Calculated properties

Formula; Space group; Theory; Remark; Result; experimental value
monolayer SnS2 on TaN(110); -; r²SCAN+rVV10; the sheet didn't stay whole; "rigid work of separation 6.885 J m-2; interlayer spacing at the contact 2.265 Å; work function Φ of the contact 4.484 eV; sheet-induced vacuum level shift 0.525 eV"; -
tetragonal LiBi2; I4/mmm; optB86b-vdW; -; formation energy per atom -0.2 eV atom⁻¹; -
Ca2Nb2O7; Cmc21; DFT-r2SCAN; -; "refractive index for polarisation parallel to the a-axis 2.148; refractive index for light polarized along the b axis 2.046; index of refraction for c-polarized light 2.086"; "Ca2Nb2O7 (P21): refractive index = 1.97 (single crystal, least principal value); Ca2Nb2O7 (phase not stated): refractive index = 2.17 (single crystal, greatest principal value)"
beta-gold monoselenide; -; HSE06 + spin-orbit coupling; -; "thermopower S (undoped, best-conducting direction, 300 K) -109 μV/K; thermopower S (undoped, best-conducting direction, 600 K) -82 μV/K; thermopower S (undoped, best-conducting direction, 900 K) -68 μV/K; Seebeck coeff. (intrinsic, 2nd most conductive direction, 300 K) -145 μV/K; Seebeck coeff. (intrinsic, 2nd most conductive direction, 600 K) -102 μV/K; Seebeck coeff. (intrinsic, 2nd most conductive direction, 900 K) -84 μV/K"; -